Simulation summary

Crystal; Space group; Case; Method; Remark; Result; lab value
LaAu; Cmcm; -; HISS+SOC; -; theoretical band-gap energy 0.0 eV; -
Pb3CdS2Se2; R3m, rhombohedral; +3.6% shear, axes [11-20] and [1-100]; GGA-PBEsol; -; lowest q = 0 optical phonon frequency ν_opt (minus sign if imaginary) 38.93 cm-1; -
Na3CrH6; C2/m, monoclinic; -; HSE; -; "threshold energy for strong absorption (10 per micrometer) 5.335 eV; reflectance R at λ = 589 nm 7.941 %; real part of the complex refractive index at 589 nm 1.785; extinction coefficient κ (λ = 589 nm) 0.000; real part of the complex refractive index at 193 nm 2.017; extinction coefficient κ (λ = 193 nm) 1.259"; -
VCrMn2; P4/mmm, tetragonal; -; r²SCAN; -; "CIE 1976 lightness 74; CIE a* 0.00; CIE b* 5; chroma C* 5"; -
Cs3ZnF6; C2/m, monoclinic; -; HSE; -; theoretical Eg^dir 0.62 eV; -
ScMgIr; I4mm, tetragonal; -; r²SCAN; -; "ε″ (interband, 0.5 eV) 47; ε″ (interband, 0.75 eV) 69; ε″ (interband, 1 eV) 58; ε″ (interband, 1.25 eV) 37; ε″ (interband, 1.5 eV) 24; ε″ (interband, 2 eV) 13"; -
Ca2AgCoF8; Cmmm, orthorhombic; -; r²SCAN+U; -; "magnetization 0.27 T; spin polarization P at the Fermi energy -100 %"; -
Mg3VCl8; R-3m, rhombohedral; -; r²SCAN+U+rVV10; -; "energy above the hull (EAH) 0.0 meV atom⁻¹; mass density 2.56 g/cm³"; -
In2TaCl6; I4/mmm; -; r²SCAN+rVV10 shifted to the HSE06 gap; -; "refractive index perpendicular to the c axis at 589 nm 2.18; index of refraction along c at a wavelength of 589 nm 2.25"; -
B2 CaHg; -; -; GGA-PBEsol; -; incompressibility 43 GPa; -
h-boron nitride; -; C–vacancy defect pair (C_B–Va_N); HSE; C_B–v_N can rearrange into a lower defect; "E_bind for C_B^+1 + Va_N^+1 -> (C_B–Va_N)^+2 (positive if bound) -1.42 eV; E_bind for C_B^+1 + Va_N^0 -> (C_B–Va_N)^+1 (positive if bound) 0.91 eV; E_bind for C_B^0 + Va_N^0 -> (C_B–Va_N)^0 (positive if bound) 2.13 eV; E_bind for C_B^-1 + Va_N^-1 -> (C_B–Va_N)^-2 (positive if bound) 3.98 eV"; -
CaAg(001) deposited on LaTaO4(100); -; -; r²SCAN+rVV10 with HSE06 band edges; this method failed a lab check: a barrier's change between two metals on one substrate; "n-type Schottky barrier 0.293 eV; p-type Schottky barrier 4.71 eV"; -
Cu2AsO5; Cmcm; -; r²SCAN; -; "minimum arsenic–oxygen bond distance d_min 1.74 Å; minimum copper–oxygen bond distance d_min 1.94 Å"; -
Pd3Au2B; Immm; -; r²SCAN; -; "free-carrier plasma frequency 5.67 eV; square root of the mean-square Fermi velocity 7.70 ×10⁵ m/s; ρλ 12.4 ×10⁻¹⁶ Ω m²; minimum plasma energy ħω_p 5.45 eV; plasma frequency along the direction where it is highest 5.80 eV; ρλ along the most favorable axis 10.8 ×10⁻¹⁶ Ω m²"; -
FePd3; I4/mmm, tetragonal; -; r²SCAN; -; "magnetization 0.89 T; spin polarization P at the Fermi energy -57 %"; FePd3 (Cu3Au type, Pm-3m): saturation moment per atom 1.09 μB (0 K, ordered state)
Fe3Ni5; R-3m, rhombohedral; (0001) in-plane biaxial strain of -0.8%; PET-OMat-S (machine-learned potential); -; atomic volume 11 Å³/atom; -